First-principles data

With r²SCAN, we obtain for ZrRhSb (F-43m, #216) a lowest optical phonon at the zone centre (negative if imaginary) of 183.6 cm⁻¹, a mean linear thermal expansion coefficient at 300 K of 7.038 10⁻⁶/K, a mean Grüneisen parameter at 300 K of 1.670, a heat capacity at constant pressure at 300 K of 71.52 J/(mol K) and an entropy at 298.15 K of 97.53 J/(mol K).
With r²SCAN, we obtain for Ca5Ga6O14 (Cmc21) an isochoric heat capacity (50 K) of 75 J/(mol K), an isochoric heat capacity (100 K) of 210 J/(mol K), an isochoric heat capacity (200 K) of 388 J/(mol K), an isochoric heat capacity (298 K) of 480 J/(mol K), an isochoric heat capacity (600 K) of 578 J/(mol K) and an isochoric heat capacity (1000 K) of 608 J/(mol K).
With r²SCAN, we obtain for Y2CoNi2 (Immm) an energy above hull of 46 meV/atom, a cohesive energy of 4.72 eV/atom, a states at Fermi level of 0.64 per eV per atom, an unenhanced Sommerfeld coefficient of 7.60 mJ/(mol K²) and a density of 6.60 g/cm³.
With r²SCAN, harmonic, we obtain for NiPt7Si4 (P-42m, #111) a ratio of the lowest phonon gap's upper edge to its lower by r2SCAN (1 if there is no gap) of 1.50, a zero-point energy by r2SCAN of 36.6 meV per atom and a vibrational entropy at 298 K by r2SCAN of 378 J/(mol K).
With r²SCAN, we obtain for germanium triphosphide (GeP3) (R-3m, #166) a cohesive energy of 3.48 eV/atom, a states at Fermi level of 0.20 per eV per atom, an unenhanced Sommerfeld coefficient of 1.88 mJ/(mol K²) and a density of 3.78 g/cm³.
With r²SCAN, we obtain for TiCoAl (P63/mmc, #194) an energy above hull of 77 meV/atom, a cohesive energy of 4.81 eV/atom, a states at Fermi level of 0.12 per eV per atom, an unenhanced Sommerfeld coefficient of 0.84 mJ/(mol K²) and a density of 5.39 g/cm³.
Calculations on Co6GaB2 (Immm) with r²SCAN yield an energy above hull of 75 meV/atom, a cohesive energy of 4.94 eV/atom, a states at Fermi level of 0.74 per eV per atom, an unenhanced Sommerfeld coefficient of 15.66 mJ/(mol K²) and a density of 8.53 g/cm³.
Calculations on amorphous Hf0.64Sc0.36O1.82 with r²SCAN+rVV10 (remark: a learned potential made the glass) yield a vibrational entropy at 300 K of 2.36 k_B per atom and a zero-point energy of 67.7 meV/atom.
With r²SCAN, we obtain for YMg14Hf (Amm2) an energy above hull of 79 meV/atom, a cohesive energy of 2.10 eV/atom, a states at Fermi level of 0.53 per eV per atom, an unenhanced Sommerfeld coefficient of 20.0 mJ/(mol K²), a density of 2.71 g/cm³ and a formation energy with spin-orbit coupling of 0.052 eV/atom.
Calculations on ZnMn2S4 (Fd-3m, #227) with r²SCAN yield an energy above hull of 39 meV/atom, a cohesive energy of 3.72 eV/atom, a states at Fermi level of 0.43 per eV per atom, an unenhanced Sommerfeld coefficient of 7.00 mJ/(mol K²) and a density of 3.90 g/cm³.
With PBEsol+DMFT, we obtain for the NbIr(001) surface (P21/m, #11) (film 9.8 angstroms in thickness) an electronic heat capacity coefficient γ of 4.104 mJ/(mol K²).
Calculations on La2Pd2Te (P4/mbm, #127) with r²SCAN+rVV10 yield an energy above hull of 99 meV/atom, a cohesive energy of 5.12 eV/atom, a states at Fermi level of 0.31 per eV per atom, an unenhanced Sommerfeld coefficient of 3.65 mJ/(mol K²), a density of 8.34 g/cm³ and a formation energy with spin-orbit coupling of -1.140 eV/atom.
With r²SCAN, we obtain for Li2Np3PuS6 (C2/m) an energy above hull of 34 meV/atom, a cohesive energy of 5.06 eV/atom, a states at Fermi level of 0.27 per eV per atom, an unenhanced Sommerfeld coefficient of 7.7 mJ/(mol K²), a density of 7.24 g/cm³ and a formation energy with spin-orbit coupling of -1.894 eV/atom.
With PBEsol+DMFT, we obtain for Zr3IrNi2Zn3 (P-62m, #189) an electronic heat capacity coefficient γ of 15.354 mJ/(mol K²).
With PBEsol+DMFT, we obtain for BaCo2Sb2 (I4/mmm, #139) (keeping the BaRh2Sb2 lattice) an electronic heat capacity coefficient γ of 31.115 mJ/(mol K²).
With r²SCAN, quasi-harmonic to first order, at constant pressure, with the electrons' part, if any, we obtain for MnFeNi2B4 (Pmm2, #25) a heat capacity at constant pressure at 300 K by r2SCAN of 150.4 J/(mol K).